At the PET-OMat-S (machine-learned potential) level, Se on the N site (site 2 of 3) in alpha-P3N5 (C2/c) (1 out of 20) shows a substitution energy of 4.0 eV.